DFT results

Within r²SCAN, Mo-Ti-Si metallic glass (16 at.% Ti and 12 at.% Si, balance Mo) (remark: a learned potential made the glass; this method failed its lab check) is found to have a total thermal conductivity at 300 K of 6.29 W m-1 K-1, an electronic thermal conductivity at 300 K of 5.57 W m-1 K-1 and a phonon contribution to the thermal conductivity at 300 K of 0.72 W m-1 K-1.